compound	symmetry	system	method	remark	result
cubic Cd₇ZnTe₈	F4̄3m	-	HSE06 hybrid DFT	-	theoretical band gap 1.6 eV
trigonal TaWN	P31m	on the lattice of TaNbN	r2SCAN meta-GGA	-	average nearest-neighbour interatomic distance 2.115 Å; average nearest-neighbor distance at the 3-coordinate W site 2.122 Å
glassy Ge₀.₂₈Se₀.₅₃S₀.₁₉	-	-	r2SCAN+rVV10	a learned potential made the glass	high-frequency dielectric constant 5.50; static relative permittivity 7.26
orthorhombic Nb₂Ru₃Zn	Cmmm	-	r2SCAN meta-GGA	-	absolute value of the nuclear quadrupole coupling constant of zinc 5.12 MHz; highest Zn NQR frequency 1.40 MHz
tetragonal Mg₂ZnN₂	I4/mmm	Gd atom occupying a Zn lattice site (Gd_{Zn})	HSE06 hybrid DFT	4f levels left out	charge-state transition level (0/1+) referenced to the VBM 1.29 eV; charge-state transition level (0/1+) under the CBM 0.04 eV
hexagonal Y₃Pt₂AuZn₃	P6̄2m	-	r2SCAN meta-GGA	-	unscreened plasma energy of the conduction electrons 4.13 eV; minimum unscreened plasma energy over polarizations 3.32 eV; lowest bulk plasmon energy 12.84 eV; plasmonic quality factor −ε_1/ε_2 at 633 nm 0.05; solar absorptance of an opaque sample 38 %; daylight transmittance of a 10 nm film 27 %
monoclinic AsSe₂	C2/m	-	r2SCAN+rVV10	-	volume 25 A^3/atom
monoclinic Na₂PaI₈	C2/m	-	r2SCAN+rVV10	-	average volume of sodium atoms by Bader partitioning 11.1 Å^3; average volume of protactinium atoms by Bader partitioning 20.8 Å^3; average volume of iodine atoms by Bader partitioning 52.0 Å^3